First-principles data

At the DFT (r2SCAN) level, CaCu2Si2 (space group I4/mmm) shows a unit cell volume (10 atoms) of 160.2 Å³ and a volume per atom of 16.02 Å³.
According to r2SCAN+rVV10, CuHgInTe3 (space group Cc) has a unit cell volume of 752.2 Å³ and a number of formula units Z of 4.
At the PET-MAD-S 1.6 (machine-learned potential) level, Sr3BN3 (space group P4/mmm) shows a unit cell volume (7 atoms) of 122.9 Å³.
According to DFT-PBE, ErMo2Fe10 (space group Immm) has a unit cell volume (26 atoms) of 342.2 Å³.
According to DFT (r2SCAN), Hf4MoTe4 (space group I4/m) has a unit cell volume of 424.6 Å³ and a number of formula units Z of 2.
At the DFT (r2SCAN) level, CaPd2Cd2 (space group I4/mmm) shows a unit cell volume (10 atoms) of 215.9 Å³.
At the DFT-PBEsol level, AlVSe4 (space group I-4) shows a unit cell volume (Z = 2) of 301.3 Å³.
At the DFT (r2SCAN) level, Li10Hg2S7 (space group Fmm2) shows a unit cell volume (76 atoms) of 1380 Å³.
At the OFR2 level, MoAl3 (space group P4/mmm) shows a unit cell volume of 61.63 Å³ and a number of formula units Z of 1.
According to DFT (r2SCAN), barium hexaboride (space group Pm-3m) has a unit cell volume (Z = 1) of 78.19 Å³.
At the rigid-ion Morse (force field) level, barium stannate (space group C2/c) shows a unit cell volume (Z = 8) of 670.0 Å³.
At the PET-OMAD-S (machine-learned potential) level, β-lead fluoride shows a unit cell volume (Z = 4) of 205.3 Å³.
According to DFT (LDA), Sc2SnSb (space group Cmcm) has a unit cell volume of 368.5 Å³ and a number of formula units Z of 4.
According to r2SCAN+rVV10, RbHg3Cl7 (space group C2/m) has a unit cell volume (22 atoms) of 595.1 Å³ and a volume per atom of 27.05 Å³.
At the r2SCAN+D3(BJ) level, Zr4TeSSe6 (space group Pm) shows a unit cell volume of 316.2 Å³ and a number of formula units Z of 1.
At the DFT (r2SCAN) level, Zr3TeSe (space group I4mm) shows a unit cell volume (Z = 2) of 241.2 Å³.
At the vdW-DF-cx level, Li2Co3VO8 (space group R-3m) shows a unit cell volume (hexagonal axes, Z = 3) of 386.0 Å³.
At the DFT (LDA) level, aluminum nitride (space group P-6m2) (remark: doubtful: it relaxed to a cell whose proportions differ from the given one's by over 8%) shows a unit cell volume (Z = 2) of 44.34 Å³ and a volume per atom of 11.08 Å³.
According to PET-OMAD-S (machine-learned potential), reidite (zirconium silicate) (space group I4_1/a) has a unit cell volume of 234.6 Å³ and a number of formula units Z of 4.
At the HSEsol level, In2GeSe (space group I-42d) shows a unit cell volume of 459.0 Å³ and a number of formula units Z of 4.
At the r2SCAN+U level, Pr5Fe2O12 (space group C2/m) shows a unit cell volume (Z = 2) of 551.4 Å³.
According to DFT-PBEsol, Al2GaNP2 (space group P3m1) has a unit cell volume of 103.1 Å³, a number of formula units Z of 1 and a volume per atom of 17.18 Å³.
According to DFT-PBEsol, MgZr6N8 (space group Fm-3m) has a unit cell volume of 723.6 Å³, a number of atoms in the cell of 60 and a volume per atom of 12.06 Å³.
According to DFT (r2SCAN), cesium zinc trifluoride (space group P6_3/mmc) has a unit cell volume (Z = 2) of 179.5 Å³.